| Compound | Symmetry | Theory | Remark | Result |
|---|---|---|---|---|
| LiAgNb2O6 | R3 | PBE | - | cell volume (hexagonal axes) 382.5 Å³; number of formula units Z 3; volume per atom 12.75 Å³ |
| B1 USb | - | SevenNet-l3i5 (machine-learned potential) | - | unit cell volume 238.4 Å³; number of formula units Z 4 |
| MoN | P6_3/mmc | PBEsol | - | unit cell volume (8 atoms) 78.48 Å³; volume per atom 9.810 Å³ |
| MnAg3In2 | Pm | r2SCAN | - | unit cell volume (6 atoms) 112.1 Å³ |
| tetragonal SrC2 | I4/mmm | revPBE+D3 | - | unit cell volume 113.4 Å³; number of atoms in the cell 6; volume per atom 18.90 Å³ |
| α-SrCN2 | Pnma | HSE06 | - | unit-cell volume 268.3 Å³; number of atoms in the cell 16 |
| LiNi3Ga | Pnma | r2SCAN | - | unit cell volume (20 atoms) 223.0 Å³ |
| CuMg2O3 | P2_1/c | r2SCAN+U+rVV10 | - | volume of the conventional unit cell 224.4 Å³; number of atoms in the cell 24 |
| TaWN | P4/nmm | LDA | - | unit cell volume 71.92 Å³; number of formula units Z 2 |
| rutile TiO2 | P42/mnm | PBEsol | - | cell volume (6 atoms) 62.06 Å³ |
| Na2Ca2OsO6 | C2/m | r2SCAN | - | volume of the conventional unit cell (Z = 2) 308.4 Å³ |
| MnRh2Cd4 | P4/mmm | HSE06 | - | cell volume 132.4 Å³; number of formula units Z 1 |
| CaF2-type CoSi2 | - | PBE | - | cell volume V (Z = 4) 153.8 Å³; volume per atom 12.82 Å³ |
| LuCoNiAs2 | P4/nmm | r2SCAN | - | unit cell volume 152.1 Å³; number of formula units Z 2 |
| La2NiN2 | I4/mmm | HSE12 | - | unit-cell volume 169.5 Å³; number of formula units Z 2 |
| CdIn2S4 | I-4 | HSE06+D3 | - | unit cell volume (Z = 2) 346.2 Å³ |
| otavite (CdCO3) | R-3c | PBE | - | cell volume V (hexagonal axes) 362.0 Å³; number of atoms in the cell 30; volume per atom 12.07 Å³ |
| Li3Mn4Ni4Ge4 | I-42m | r2SCAN | - | cell volume V 381.3 Å³; number of formula units Z 2 |
| BaTa2O6 | P4/mmm | r2SCAN | - | unit cell volume 127.2 Å³; number of atoms in the cell 9 |
| AuLi2Cl3 | Cmcm | SevenNet-0 (machine-learned potential) | - | unit cell volume 473.3 Å³; number of atoms in the cell 24 |
| TeMoO6 | P4mm | LDA | - | volume of the unit cell (Z = 1) 111.7 Å³ |
| LiLa2AuO2Te2 | P-4m2 | TM | - | volume of the conventional unit cell (Z = 1) 168.7 Å³ |
| NaAgTl2S2Se2 | C2 | PET-OMAD-S (machine-learned potential) | - | unit cell volume (16 atoms) 446.0 Å³ |
| ScFeB2O6 | R-3 | PBEsol | not the ground state | unit-cell volume (hexagonal axes, 30 atoms) 283.3 Å³; volume per atom 9.444 Å³ |